| formula | symmetry | method | result |
|---|---|---|---|
| PtCuAl4 | P4/mmm | DFT-r2SCAN | conventional cell volume (6 atoms) 98.94 Å³ |
| LaCaBa$_{10}$ | I4/mmm | DFT-HSE06 | volume of the conventional unit cell 1482 Å³; number of atoms in the cell 24 |
| zirconium orthogermanate | Cmmm | DFT-r2SCAN | volume of the conventional unit cell 133.8 Å³; number of formula units Z 2 |
| dilithium disulfide | P$\bar{6}$m2 | DFT-HSE06 | unit-cell volume (4 atoms) 67.35 Å³ |
| ordered Sn$_{0.5}$Ge$_{0.5}$O$_2$ | Cmmm | DFT-HSE06 | cell volume 127.5 Å³; number of atoms in the cell 12 |
| V$_2$ZnTe$_4$ | C2/m | DFT-HSE06 | volume of the conventional unit cell (14 atoms) 346.2 Å³; volume per atom 24.73 Å³ |
| InScN$_2$ | P3m1 | DFT (LDA) | conventional cell volume 170.1 Å³; number of formula units Z 3 |
| K2MgCdSb2 | P-4m2 | r²SCAN+rVV10 | unit cell volume 187.7 Å³; number of formula units Z 1 |
| SnFe$_5$ | P4/mmm | r²SCAN+rVV10 | cell volume V 79.24 Å³; number of formula units Z 1 |
| Ba$_2$Br$_4$·H$_2$O | Pmm2 | DFT-r2SCAN | volume of the unit cell (Z = 1) 238.4 Å³; volume per atom 26.49 Å³ |
| Co2GaGe | Fm-3m | DFT-r2SCAN | cell volume V 188.5 Å³; number of formula units Z 4; volume per atom 11.78 Å³ |
| Nb$_2$Sr$_3$O$_7$ | I4/mmm | DFT-r2SCAN | unit cell volume (24 atoms) 335.5 Å³ |
| Tl$_2$AgMnTe$_4$ | I$\bar{4}$2m | PET-OMat-S (machine-learned potential) | conventional cell volume 583.1 Å³; number of atoms in the cell 16; volume per atom 36.44 Å³ |
| TbAcNi2Si4 | Amm2 | DFT-r2SCAN | unit cell volume 284.2 Å³; number of atoms in the cell 16; volume per atom 17.76 Å³ |
| NbTa$_3$CaSrSi$_8$O$_{28}$ | P1 | DFT-r2SCAN | conventional cell volume (42 atoms) 590.1 Å³; volume per atom 14.05 Å³ |
| beryllium telluride | P4$_2$/mnm | r²SCAN+rVV10 | volume of the unit cell (8 atoms) 187.9 Å³ |
| NaGeP | P3m1 | MS2 | cell volume 64.84 Å³; number of atoms in the cell 3 |
| Cu$_2$NpGe$_2$ | I4/mmm | DFT-r2SCAN | unit cell volume (10 atoms) 171.7 Å³; volume per atom 17.17 Å³ |
| CuNaSe$_2$ | P2$_1$/c | DFT-r2SCAN | cell volume V 375.7 Å³; number of formula units Z 4 |
| Bi$_2$CdEu | I4/mmm | r²SCAN+rVV10 | conventional cell volume 466.6 Å³; number of atoms in the cell 16; volume per atom 29.16 Å³ |
| Pt3Cu | I4/mmm | PET-OMat-S (machine-learned potential) | volume of the unit cell (Z = 2) 118.1 Å³; volume per atom 14.76 Å³ |
| SiGe | Cm | PET-OMAD-S (machine-learned potential) | cell volume 339.8 Å³; number of formula units Z 8 |
| ordered Al$_{1.5}$In$_{0.5}$S$_3$ | Cm | DFT-r2SCAN | volume of the conventional unit cell (20 atoms) 512.8 Å³ |
| Ba2CuGeSi2 | Fmmm | DFT-r2SCAN | volume of the conventional unit cell 1235 Å³; number of atoms in the cell 48 |
| Cu$_4$Ru$_2$NbTa | Pmm2 | MACE-MPA-0 (machine-learned potential) | volume of the conventional unit cell 111.0 Å³; number of atoms in the cell 8 |
| TaRaF$_7$ | P2$_1$/m | DFT-r2SCAN | conventional cell volume (18 atoms) 275.8 Å³ |
| Ga$_6$AlScO$_{12}$ | P1 | DFT-r2SCAN | conventional cell volume 213.1 Å³; number of formula units Z 1; volume per atom 10.66 Å³ |
| Os$_2$CrV$_2$Si | P$\bar{3}$m1 | DFT-r2SCAN | unit-cell volume 76.86 Å³; number of atoms in the cell 6 |
| 1T-tungsten(IV) sulfide | P$\bar{3}$m1 | vdW-DF3-opt2 | volume of the unit cell (3 atoms) 53.31 Å³ |
| ZrHfRu2 | Fm-3m | DFT-HSE06 | unit cell volume 271.6 Å³; number of formula units Z 4 |
| Al$_5$NiPt$_2$Co$_2$ | Amm2 | DFT-PBEsol | unit-cell volume (Z = 2) 253.7 Å³; volume per atom 12.69 Å³ |
| MnCa$_4$F$_{10}$ | R$\bar{3}$m | r²SCAN+U | cell volume (hexagonal axes) 586.4 Å³; number of atoms in the cell 45 |